{"formula": "hexagonal Ru3Hf3As2Te", "sg": "P-62m, hexagonal", "xc": "r2SCAN+rVV10", "net magnetisation [μB per formula unit]": 0.00}
{"formula": "tetragonal Sn2Pt5Rh", "sg": "I4mm, tetragonal", "xc": "r2SCAN", "net magnetisation [μB per formula unit]": 0.00}
{"formula": "trigonal BiSrSbO6", "sg": "P312, trigonal", "xc": "r2SCAN+rVV10", "net magnetisation [μB per formula unit]": 0.00}
{"formula": "monoclinic ZrI2", "sg": "Cm, monoclinic", "xc": "r2SCAN+D3", "net magnetisation [μB per formula unit]": 0.00}
{"formula": "rhombohedral ZrZnN2", "sg": "R-3m, rhombohedral", "xc": "r2SCANh", "net magnetisation [μB per formula unit]": 0.00}
{"formula": "CdPuF6", "sg": "R-3m", "xc": "r2SCAN+U", "net magnetisation [μB per formula unit]": 4.0}
{"formula": "orthorhombic Be2TeSe", "sg": "Pna2_1, orthorhombic", "xc": "HSE06", "net magnetisation [μB per formula unit]": 0.00}
{"formula": "rhombohedral Ni3Mn6Mo2V", "sg": "R-3m, rhombohedral", "xc": "PBE", "remark": "another spin order may be lower", "net magnetisation [μB per formula unit]": 7.7}
{"formula": "orthorhombic NbLaO3", "sg": "Pnma, orthorhombic", "xc": "r2SCAN", "net magnetisation [μB per formula unit]": 0.00}
{"formula": "Mo5SiP2", "sg": "I4/mcm", "xc": "r2SCAN", "net magnetisation [μB per formula unit]": 0.00}
{"formula": "orthorhombic SrNa2N6", "sg": "Immm, orthorhombic", "xc": "r2SCAN", "remark": "the magnetic order is undecided", "net magnetisation [μB per formula unit]": 0.74}
{"formula": "tetragonal IrNi5Co", "sg": "I4mm, tetragonal", "xc": "OFR2", "remark": "another spin order may be lower", "net magnetisation [μB per formula unit]": 4.91}
{"formula": "NbMnGe", "sg": "Pnma", "xc": "r2SCAN", "remark": "the magnetic order is undecided", "net magnetisation [μB per formula unit]": 2.33}
{"formula": "trigonal SnVZrS6", "sg": "P3m1, trigonal", "xc": "optPBE-vdW", "remark": "another spin order may be lower", "net magnetisation [μB per formula unit]": 1.00}
{"formula": "tetragonal TaRuPb2O6", "sg": "P4/mmm, tetragonal", "xc": "r2SCAN+rVV10", "remark": "another spin order may be lower", "net magnetisation [μB per formula unit]": 1.01}
{"formula": "monoclinic Os2Pb3O8", "sg": "P2, monoclinic", "xc": "r2SCAN", "net magnetisation [μB per formula unit]": 0.00}